DFT results

| crystal | space group | system | theory | average isomer shift relative to the SmPd3 source [mm/s] |
|---|---|---|---|---|
| GdWO4Br | P-1 | 155Gd Mössbauer spectrum | r2SCAN | 0.58 |
| monoclinic gadolinium yttrium aluminum oxide Gd3YAl4O12 | Pm | 155Gd nuclear gamma resonance (NGR) spectrum | r2SCAN | 0.55 |